Formula; Space group; System; Method; Remark; Result
Au13Mg3; P4mm, tetragonal; -; r²SCAN; -; mean imaginary dielectric constant ε₂ due to interband transitions at wavelengths of 800 to 2500 nm 50
Ni3Sc2Si5; Ibam, orthorhombic; -; r²SCAN; -; "CIELAB lightness L* 76; a* (CIELAB colour) 1; CIE b* 0.00; CIELAB chroma C* 2"
Zr3TeBr7; P3m1, trigonal; -; r2SCAN+rVV10; -; band center ε_4p − E_VBM of occupied Br states -3.99 eV
RhCoKF6; P312, trigonal; -; r2SCAN+U; -; total magnetic moment per atom 0.33 μB/atom
BiCa4Te2Br; I4/mmm, tetragonal; -; GGA-PBEsol; doubtful; total (electronic + ionic) dielectric constant 14.7
δ′-Al3Li; Pm-3m, cubic; -; r²SCAN; -; Al 3p contribution to N(E_F) in states per eV per Al atom 0.28
InBi3O7; C222_1, orthorhombic; -; r²SCAN; -; "electron effective mass for density of states calculations 5.9 m0; conduction-band effective DOS at 300 K 3.6e+20 cm⁻³; energy separation between the two lowest conduction bands 0.00 eV; effective mass of a hole (m*_h) 3.0 m0; density of states effective mass of holes 5.4 m0; valence band effective density of states N_v at 300 K 3.1e+20 cm⁻³"
Ti2CoIr; P4/mmm; -; r²SCAN; -; "d ln M/d ln V 0.77; bulk modulus under hydrostatic loading 201 GPa"
Fe4VHf3; P4/mmm, tetragonal; -; r²SCAN; -; ρ_calc 11.2 g/cm3
CaBa2Na3P2Sb; Amm2, orthorhombic; -; r2SCAN+D4; -; calculated E_g 1.33 eV
Ti4CoS8; C2/m, monoclinic; -; r²SCAN; -; average volume per atom 17.7 Å^3/atom
ZnMgO2; P3m1, trigonal; neutral zinc vacancy defect, 36-atom cell, μ_i = μ_i(pure element); MACE-MPA-0 (machine-learned potential); -; energy of formation 4.13 eV
Fe2MnGe3; Cmmm, orthorhombic; -; PET-OMat-S (machine-learned potential); -; frequency of the lowest Γ-point optical mode (negative values denote imaginary frequencies) 139.7 1/cm
W4Ti(310); C2/m, monoclinic; -; r²SCAN; -; surface energy per unit area 3.45 J/m2
Y2SiO5(20-1) on a Nb2O5(001) substrate; -; -; r2SCAN+rVV10; -; "work of separation W_sep 1.71 J/m2; closest atomic contact across the interface 1.95 Å; interfacial dipole -1.47 eV"
Zn3Ir2MgGe2; P3m1, trigonal; -; r²SCAN; -; "ω_p 5.32 eV; RMS Fermi velocity 9.94 ×10⁵ m/s; ρ_0λ product 17.7 ×10⁻¹⁶ Ω m²; min. plasma freq. 1.51 eV; largest principal plasma frequency 6.43 eV; best-axis ρλ 12.2 ×10⁻¹⁶ Ω m²"
Zn2SnSiN4; I-4; holes; HSE06 + SOC; -; "Seebeck coefficient S at T = 600 K and doping concentration 1e+18 cm⁻³ 810 uV/K; Seebeck coefficient S at T = 600 K and doping concentration 1e+19 cm⁻³ 612 uV/K; Seebeck coefficient S at T = 600 K and doping concentration 1e+20 cm⁻³ 415 uV/K; Seebeck coefficient S at T = 600 K and doping concentration 1e+21 cm⁻³ 228 uV/K"
NiSrGe3; Fmm2, orthorhombic; -; PBEsol+DMFT; -; "largest lasting magnetic moment of any d shell in the paramagnetic regime 0.004 μB; maximum equal-time d-shell moment 0.968 μB; m*/m_band 1.073"
Co2Re(331); Fd-3m, cubic; -; r²SCAN; -; surface energy per unit area 3.12 J/m2
CH6MnN10; P2_1/c, monoclinic; -; r²SCAN; -; average spin moment per Mn atom including induced moments 4.92 μB
aluminium monotelluride (AlTe); P-3m1, trigonal; -; r2SCAN+rVV10; -; "Pugh ratio (K/G) 1.66; longitudinal speed of sound 3.28 km/s; transverse wave speed c_T 1.90 km/s; average elastic wave velocity v_m 2.10 km/s; Θ_D 199 K; κ_min 0.40 W/(m·K)"
BeHgGe2P4; Ama2; -; GGA-PBEsol; -; relative energy vs. I-4 ordering 21.55 meV per atom
In3Pt4Y2; P-3m1, trigonal; -; AM05; doubtful: it includes the strain energy of another functional's geometry; formation energy -0.74 eV/atom
CdYCsSe3; Cmcm, orthorhombic; -; r2SCAN+rVV10; -; "mean net atomic charge of Cs from Bader analysis 0.81 e; mean net atomic charge of Y from Bader analysis 1.98 e; mean net atomic charge of Cd from Bader analysis 0.65 e; mean net atomic charge of Se from Bader analysis -1.15 e"